Gd4Al4O11 (Pm, monoclinic) was studied in r²SCAN, where its unit cell volume equals 206.0 Å³ and its number of atoms in the cell equals 19.
CaThSi3 (Cmcm, orthorhombic) was studied in r2SCAN+rVV10, where its volume of the conventional unit cell equals 429.6 Å³ and its number of atoms in the cell equals 20.
Ra2BaI3F3 (Cmme, orthorhombic) was studied in r²SCAN, where its conventional cell volume (Z = 4) equals 1106 Å³.
KFeOSe (Ima2, orthorhombic) was studied in r²SCAN, where its volume of the conventional unit cell equals 352.3 Å³ and its number of formula units Z equals 4.
wurtzite ZnO (P63mc) was studied in PBE+D3(BJ), where its unit cell volume (Z = 2) equals 48.79 Å³.
Within r²SCAN, Mg2Ni7 (C2/m, monoclinic) is found to have a unit cell volume (18 atoms) of 218.9 Å³.
Within r²SCAN, Sr2ZnF6 (R-3, rhombohedral) is found to have a unit cell volume (hexagonal axes) of 380.7 Å³ and a number of atoms in the cell of 27.
Within r²SCAN, RbNaCuP (Pmmn, orthorhombic) is found to have a volume of the unit cell of 395.5 Å³ and a number of atoms in the cell of 16.
NaCuAsO4 (P2_1/c, monoclinic) was studied in r2SCAN+U, where its unit cell volume (56 atoms) equals 672.0 Å³ and its volume per atom equals 12.00 Å³.
PrOs4B4 (P4_2/n, tetragonal) was studied in r²SCAN, where its cell volume V equals 231.1 Å³, its number of atoms in the cell equals 18 and its volume per atom equals 12.84 Å³.
Cu4SiGeSe6 (Cm) was studied in HSE06, where its conventional cell volume equals 514.3 Å³ and its number of formula units Z equals 2.
ScZrN2 (P4/mmm, tetragonal) was studied in PBEsol, where its cell volume (Z = 3) equals 137.6 Å³ and its volume per atom equals 11.47 Å³.
Within SevenNet-0 (machine-learned potential), Cd3Zn3S2Se4 (P3m1, trigonal) is found to have a cell volume V (Z = 1) of 305.6 Å³ and a volume per atom of 25.46 Å³.
UTaO5 (P2221) was studied in r²SCAN, where its unit-cell volume (14 atoms) equals 196.8 Å³ and its volume per atom equals 14.06 Å³.
RuCu2 (P-3m1, trigonal) was studied in mBEEF, where its unit cell volume (3 atoms) equals 36.61 Å³.
Ta3Hf5Si8 (Pmm2, orthorhombic) was studied in PET-OMat-S (machine-learned potential), where its volume of the conventional unit cell equals 274.0 Å³, its number of atoms in the cell equals 16 and its volume per atom equals 17.13 Å³.
Within PBE+D3, Zn (P6/mmm) is found to have a conventional cell volume of 43.96 Å³ and a number of atoms in the cell of 3.
Within r2SCAN+rVV10, La3Y2Sb3 (P63/mcm) is found to have a unit-cell volume (Z = 2) of 490.1 Å³.
Within MACE-MPA-0 (machine-learned potential), B2 RuZr is found to have a cell volume of 35.21 Å³ and a number of atoms in the cell of 2.
Within PBE, ReAg (Pm-3m, cubic) is found to have a conventional cell volume of 31.73 Å³ and a number of atoms in the cell of 2.
Within SevenNet-l3i5+D3(BJ) (machine-learned potential), SbBr3 (P-1) is found to have a volume of the unit cell of 266.9 Å³ and a number of atoms in the cell of 8.
Within HSE06+D3(BJ), HfZrSnS6 (R3, rhombohedral) is found to have a cell volume (hexagonal axes) of 585.0 Å³ and a number of formula units Z of 3.
stannite-type Cu2ZnSiTe4 was studied in r²SCAN, where its unit-cell volume equals 425.4 Å³ and its number of formula units Z equals 2.
Within r²SCAN, V2CoGa (Immm, orthorhombic) is found to have a unit cell volume of 102.2 Å³ and a number of formula units Z of 2.
Y2AgAu3 (P4mm) was studied in r²SCAN, where its volume of the conventional unit cell equals 125.9 Å³ and its number of formula units Z equals 1.
Within PBEsol, CrMoN2 (P4/mmm, tetragonal) is found to have a conventional cell volume of 37.13 Å³ and a number of formula units Z of 1.
SrMnTeO6 (P312, trigonal) was studied in r²SCAN, where its unit-cell volume (Z = 1) equals 121.1 Å³.
Lu2C3N6 (R-3c) was studied in PET-MAD-S 1.6 (machine-learned potential), where its unit cell volume (hexagonal axes, 66 atoms) equals 1009 Å³.
Within rev-vdW-DF2, PbSnO3 (C2/m, monoclinic) is found to have a cell volume V of 313.1 Å³, a number of atoms in the cell of 20 and a volume per atom of 15.65 Å³.
LaLuP2 (R-3m, rhombohedral) was studied in MACE-MPA-0 (machine-learned potential), where its volume of the conventional unit cell (hexagonal axes) equals 289.5 Å³ and its number of formula units Z equals 3.
Within r²SCAN, RuH (Fm-3m, cubic) is found to have a unit cell volume (Z = 4) of 62.58 Å³.
Within PBE, TiSiO4 (F-43m, cubic) is found to have a conventional cell volume (Z = 4) of 500.8 Å³.